Computed values

crystal & symmetry & theory & result \\
\hline
hexagonal Ca3PdGa3Sn2 & P-62m & r2SCAN meta-GGA & unit cell volume 205.0 Å³; number of formula units Z 1 \\
trigonal InGa5Bi6 & P3m1 & DFT (PBEsol) & unit cell volume (Z = 1) 393.7 Å³ \\
spinel mercury chromium sulfide & - & vdW-DF-cx & unit cell volume 1065 Å³; number of atoms in the cell 56 \\
PbAg2Se2 & P-3m1 & vdW-DF2 & unit cell volume (Z = 1) 140.5 Å³ \\
trigonal Ti3O & P-31c & r2SCAN meta-GGA & unit cell volume 216.0 Å³; number of atoms in the cell 16 \\
orthorhombic RaAg2SiSe4 & I222 & DFT (PBEsol) & unit cell volume 419.7 Å³; number of atoms in the cell 16; volume per atom 26.23 Å³ \\
monoclinic Mo3Ag & P2/m & PET-OMAD-S (machine-learned potential) & unit cell volume 62.26 Å³; number of formula units Z 1 \\
Ta2Zn & Fmmm & DFT (PBEsol) & unit cell volume (Z = 4) 197.8 Å³; volume per atom 16.49 Å³ \\
orthorhombic Ca2CuO3 (dicalcium cuprate) & Immm & BEEF-vdW & unit cell volume (12 atoms) 156.8 Å³ \\
hexagonal LaIrGe & P6_3/mmc & r2SCAN meta-GGA & unit cell volume 135.1 Å³; number of atoms in the cell 6 \\
orthorhombic Na2NiO2 & Cmc2_1 & r2SCAN+U & unit cell volume 232.2 Å³; number of atoms in the cell 20; volume per atom 11.61 Å³ \\
rhombohedral In3VO6 & R-3 & r2SCAN+U & unit cell volume (hexagonal axes) 744.0 Å³; number of formula units Z 6 \\
orthorhombic Pt3Sn2Sb & Cmcm & r2SCAN+rVV10 & unit cell volume 486.2 Å³; number of atoms in the cell 24 \\
hexagonal YPdAl & P-62m & DFT (PBEsol) & unit cell volume (9 atoms) 174.1 Å³ \\
tetragonal BaSrHfSnO6 & P4_2/mmc & DFT (PBEsol) & unit cell volume 278.1 Å³; number of atoms in the cell 20 \\
tetragonal tungsten monoboride & - & r2SCAN meta-GGA & unit cell volume 165.9 Å³; number of formula units Z 8 \\
rhombohedral Ga2Al2BAs5 & R3m & DFT (PBEsol) & unit cell volume (hexagonal axes) 627.9 Å³; number of atoms in the cell 30 \\
Ti3Ru4Al & R-3m & r2SCAN meta-GGA & unit cell volume (hexagonal axes) 338.8 Å³; number of atoms in the cell 24 \\
trigonal MnInAsO6 & P312 & r2SCAN+U & unit cell volume (Z = 1) 94.14 Å³ \\
tetragonal KNaH2 & P4/mmm & DFT (PBEsol) & unit cell volume 72.52 Å³; number of formula units Z 1; volume per atom 18.13 Å³ \\
orthorhombic TaNbO5 & Pnma & r2SCAN meta-GGA & unit cell volume 499.5 Å³; number of formula units Z 4 \\
Rh5Sb & Cmmm & r2SCAN meta-GGA & unit cell volume (12 atoms) 175.6 Å³ \\
Ge3Hf3N8 & R-3m & rSCAN & unit cell volume (hexagonal axes) 490.1 Å³; number of atoms in the cell 42; volume per atom 11.67 Å³ \\
monoclinic K2Ca2IrO6 & C2/m & r2SCAN meta-GGA & unit cell volume 349.8 Å³; number of formula units Z 2; volume per atom 15.90 Å³ \\
rock-salt lanthanum phosphide & - & rVV10 & unit cell volume (Z = 4) 225.8 Å³ \\
cotunnite-type barium hydride & - & r2SCAN meta-GGA & unit cell volume (12 atoms) 221.1 Å³ \\
trigonal Sn2GePb & P3m1 & SCAN & unit cell volume 132.8 Å³; number of atoms in the cell 4; volume per atom 33.20 Å³ \\
tetragonal PoGa2Te4 & I4/m & r2SCAN+D3(BJ) & unit cell volume 449.7 Å³; number of formula units Z 2 \\
NaLiMgTe2 & P3m1 & MS1 & unit cell volume (5 atoms) 142.1 Å³ \\
monoclinic LiCuSi4P6 & Cm & PET-MAD-S 1.6 (machine-learned potential) & unit cell volume 439.4 Å³; number of formula units Z 2 \\
monoclinic Li5BiF8 & C2/m & r2SCAN meta-GGA & unit cell volume 315.4 Å³; number of formula units Z 2 \\
tetragonal In2Sb4O8BrCl & I4/mmm & optB88-vdW & unit cell volume (32 atoms) 520.2 Å³; volume per atom 16.25 Å³ \\